Simulation summary

* barium telluride BaTe<sub>3</sub> in P-42<sub>1</sub>m: r²SCAN+rVV10 c<sub>V</sub>(298 K) 0.189 J g⁻¹ K⁻¹
* Cs2GeCl6 in Fm-3m: r²SCAN+rVV10 c<sub>V</sub>(298 K) 0.385 J g⁻¹ K⁻¹
* RbGaPH in P3m1: r2SCAN meta-GGA c<sub>V</sub>(298 K) 0.405 J g⁻¹ K⁻¹
* strontium bismuth rhodium oxide Sr<sub>3</sub>BiRhO<sub>6</sub> in R-3c: r2SCAN meta-GGA c<sub>V</sub>(298 K) 0.349 J g⁻¹ K⁻¹
* Ca<sub>6</sub>Sn<sub>2</sub>NF in Fm-3m: r2SCAN meta-GGA c<sub>V</sub>(298 K) 0.450 J g⁻¹ K⁻¹
* magnesium cadmium telluride MgCd<sub>2</sub>Te<sub>3</sub> in Cc: r²SCAN+rVV10 c<sub>V</sub>(298 K) 0.228 J g⁻¹ K⁻¹
* K<sub>2</sub>Sn<sub>2</sub>Si<sub>2</sub>O<sub>7</sub> in P-3m1: r2SCAN meta-GGA c<sub>V</sub>(298 K) 0.494 J g⁻¹ K⁻¹
* Pt(SO<sub>4</sub>)<sub>2</sub> in C2/m: r²SCAN+rVV10 c<sub>V</sub>(298 K) 0.442 J g⁻¹ K⁻¹
* GaAlTeO<sub>6</sub> in P4<sub>2</sub>nm: r2SCAN meta-GGA c<sub>V</sub>(298 K) 0.479 J g⁻¹ K⁻¹
* Tl<sub>2</sub>P<sub>2</sub>S<sub>6</sub> in Immm: r2SCAN meta-GGA c<sub>V</sub>(298 K) 0.327 J g⁻¹ K⁻¹
* bismuth gallium chloride Bi<sub>5</sub>Ga<sub>3</sub>Cl<sub>12</sub> in R-3c: r²SCAN+rVV10 c<sub>V</sub>(298 K) 0.280 J g⁻¹ K⁻¹
* TlBa<sub>2</sub>(OH)<sub>7</sub> in C2/c: r2SCAN meta-GGA c<sub>V</sub>(298 K) 0.453 J g⁻¹ K⁻¹
* SrMn<sub>2</sub>(P<sub>2</sub>O<sub>7</sub>)<sub>2</sub> in P-1: r²SCAN+U c<sub>V</sub>(298 K) 0.619 J g⁻¹ K⁻¹
* cubic GaN: r2SCAN meta-GGA c<sub>V</sub>(298 K) 0.417 J g⁻¹ K⁻¹
* scandium aluminum oxide Sc<sub>3</sub>AlO<sub>6</sub> in Cmc2<sub>1</sub>: r2SCAN meta-GGA c<sub>V</sub>(298 K) 0.700 J g⁻¹ K⁻¹
* PtTiO4 in I41md: r2SCAN meta-GGA c<sub>V</sub>(298 K) 0.353 J g⁻¹ K⁻¹
* neodymium holmium sulfide NdHo<sub>3</sub>S<sub>6</sub> in P2<sub>1</sub>/m: r2SCAN meta-GGA c<sub>V</sub>(298 K) 0.278 J g⁻¹ K⁻¹
* lithium gallium selenide LiGaSe<sub>2</sub> in Pna2<sub>1</sub>: r2SCAN meta-GGA c<sub>V</sub>(298 K) 0.388 J g⁻¹ K⁻¹